When rhombohedral AgBiSe<sub>2</sub> is calculated with DFT-HSE06, the unit-cell volume (hexagonal axes) is 298.4 Å³ and the number of atoms in the cell is 12.
When BaGa<sub>2</sub>TiO<sub>6</sub> in R3m is calculated with DFT-r2SCAN, the unit-cell volume (hexagonal axes, Z = 24) is 2820 Å³.
When ZrSiO<sub>4</sub> in R-3m is calculated with SevenNet-l3i5 (machine-learned potential), the unit-cell volume (hexagonal axes, Z = 3) is 172.0 Å³ and the volume per atom is 9.553 Å³.
We ran DFT-PBEsol on HfPdNiAl in P6<sub>3</sub>mc and found that its unit-cell volume is 122.3 Å³ and its number of formula units Z is 2.
We ran PET-OMat-S (machine-learned potential) on YSc2Si4 in Immm and found that its unit-cell volume is 258.2 Å³ and its number of atoms in the cell is 14.
We ran DFT-HSE06 on Mg<sub>2</sub>YAsO<sub>6</sub> in R3 and found that its unit-cell volume (hexagonal axes) is 324.7 Å³, its number of atoms in the cell is 30 and its volume per atom is 10.82 Å³.
We ran SOGGA on CoNiZn<sub>2</sub> in P4/mmm and found that its unit-cell volume is 45.13 Å³ and its number of formula units Z is 1.
We ran MACE-MPA-0 (machine-learned potential) on ZnPb<sub>3</sub> in P6<sub>3</sub>/mmc and found that its unit-cell volume (Z = 2) is 228.4 Å³.